Simulation summary

CrCdInBr6 (No. 149)
functional: HSE06
remark: another spin order may be lower
magnetic moment: 3.00 μB/formula unit

Rh5Ir5Mn2 (No. 47)
functional: vdW-DF-C09
remark: another spin order may be lower
magnetic moment: 3.79 μB/formula unit

SrCuAs (P213)
functional: r2SCAN
magnetic moment: 0.00 μB/formula unit

TiSbS3 (No. 62)
functional: r2SCAN+rVV10
magnetic moment: 1.0 μB/formula unit

Al2CuCo3 (No. 99)
functional: PBEsol
remark: another spin order may be lower
magnetic moment: 2.52 μB/formula unit

CsSrMoF6 (Imma)
functional: r2SCAN+U
magnetic moment: 3.00 μB/formula unit

Ge3TeSe2 (No. 164)
functional: r2SCAN+rVV10
magnetic moment: 0.00 μB/formula unit

Fe2NiSiO6 (No. 12)
functional: r2SCAN+U
magnetic moment: 1.0 μB/formula unit

Co6FeGe (No. 187)
functional: HISS
remark: doubtful: the run may have ended in a false, metastable or unconverged electronic or spin state
magnetic moment: 13.99 μB/formula unit

La9Ba3AsSe15 (No. 146)
functional: r2SCAN+rVV10
magnetic moment: 0.00 μB/formula unit

In2CuNiCo2Ti2 (No. 129)
functional: PBEsol
remark: the magnetic order is undecided
magnetic moment: 1.81 μB/formula unit

Ag2SnTe2 (R-3m)
functional: r2SCAN+rVV10
magnetic moment: 0.00 μB/formula unit

K4MoCO6 (C2)
functional: B3LYP
remark: another spin order may be lower
magnetic moment: 2.00 μB/formula unit

Al2Sc3Li (No. 129)
functional: r2SCAN
magnetic moment: 0.25 μB/formula unit

Sc3ZnGa3 (C2/m)
functional: r2SCAN
magnetic moment: 0.60 μB/formula unit

Fe5Mn3O12 (No. 148)
functional: r2SCAN+U
magnetic moment: 0.00 μB/formula unit